Task: estimate the HSE06 result for Ba2NdSbO6 (space group R-3) (remark: 4f levels left out).
Answer: calculated energy band gap 5.83 eV

Q: What does optPBE-vdW give for Cl substituting for F (6-fold site) in Cs2RbTiF6 (space group I4/m) (1 in 18)?
A: The near-Fermi-level density of states (DOS, window half-width ≈ 0.4 eV) is 0.360 states/eV per atom, the spin polarisation in the vicinity of the Fermi level is 97.89 %, the total magnetization of the cell is 2.996 Bohr magnetons and the largest single-site spin moment (m_max) is 0.913 Bohr magnetons.

Q: What does r²SCAN with HSE06 band edges give for S_i in ordered Cd0.5Zn0.5S (space group P-4m2)?
A: The unpaired-electron count n_unp at a net charge of +1 is 1 and the unpaired-electron count n_unp at a net charge of 0 is 0.00.

Task: estimate the r²SCAN with HSE06 band edges result for Sb_C in zinc-blende silicon carbide (remark: further charges may be stable).
Answer: E_c − ε(+1/0) 0.04 eV

Q: What does WC give for Ti5Cr (space group Cmmm)?
A: The calculated energy band gap is 0.00 eV.

Q: What does r2SCAN give for Ho3CuSiS7 (space group P6_3)?
A: The one-dimensional r.m.s. amplitude of vibration of holmium atoms at 0 K is 0.035 angstrom, the one-dimensional r.m.s. amplitude of vibration of copper atoms at 0 K is 0.048 angstrom, the one-dimensional r.m.s. amplitude of vibration of silicon atoms at 0 K is 0.046 angstrom and the one-dimensional r.m.s. amplitude of vibration of sulfur atoms at 0 K is 0.049 angstrom.

Task: estimate the r2SCAN result for K2MnCl5Br (space group I4mm).
Answer: volume 26.2 A^3/atom

Q: What does r2SCAN give for PtSnSb (space group P2/m)?
A: The elastic modulus c11 is 121 GPa, the elastic modulus c12 is 82.2 GPa, the elastic modulus c13 is 97.4 GPa, the elastic modulus c22 is 114 GPa, the elastic modulus c23 is 81.5 GPa and the elastic modulus c33 is 187 GPa.

Task: estimate the G0W0@HSE06 result for Tl2BiP2S7 (space group C2/c) (structure from r2SCAN with the rVV10 vdW correction).
Answer: calculated energy band gap 3.32 eV

Task: estimate the r²SCAN+rVV10 shifted to the HSE06 gap result for C19H13N (space group C2/c).
Answer: RI (long-wavelength limit) 1.99, optical dielectric constant 3.98, RI at 589 nm 2.15, birefringence Δn at long wavelengths 0.571, Δn at 589 nm 0.733 and direct optical absorption onset E_onset at 1 μm⁻¹ 2.63 eV

Task: estimate the PBEsol result for antiperovskite Y3TlC.
Answer: longitudinal sound velocity v_l (polycrystalline) 5.014 km s⁻¹, polycrystalline transverse sound velocity 3.132 km s⁻¹ and θ_D from elastic constants 361.9 K

Q: What does r2SCAN give for Mn2Al3 (space group I4/mmm)?
A: The ratio of absorption cross-section to particle volume for a small sphere suspended in water at wavelengths of 400 to 700 nm is 13 μm²/μm³ and the ratio of absorption cross-section to particle volume for a small sphere suspended in water at wavelengths of 700 to 1350 nm is 4.0 μm²/μm³.